{"compound": "K1 Nb1 O6 Y2", "space_group": "C2/m, monoclinic", "method": "MACE-MPA-0 (machine-learned potential)", "remark": "without LO-TO splitting", "highest-frequency Γ mode without LO–TO splitting [cm⁻¹]": 752}
{"compound": "C14H22CuN4", "space_group": "P-1, triclinic", "method": "HSE06+D3(BJ)", "remark": "doubtful: the cell isn't fully relaxed; without LO-TO splitting", "highest-frequency Γ mode without LO–TO splitting [cm⁻¹]": 3589}
{"compound": "K2 Mg1 Sn1 Te4", "space_group": "I-42m, tetragonal", "method": "SOGGA", "remark": "without LO-TO splitting", "highest-frequency Γ mode without LO–TO splitting [cm⁻¹]": 249}
{"compound": "Cr2 O1", "space_group": "P-3m1, trigonal", "method": "HISS", "remark": "not the ground state; doubtful; without LO-TO splitting", "highest-frequency Γ mode without LO–TO splitting [cm⁻¹]": 549}